Calculated properties

Within r2SCAN+rVV10, monoclinic B2OS2 (space group C2/c) is found to have a conventional cell volume (Z = 4) of 359.2 Å³. Within DFT (r2SCAN), orthorhombic Cs2SnO3 (space group Cmcm) is found to have a conventional cell volume of 513.1 Å³ and a number of formula units Z of 4.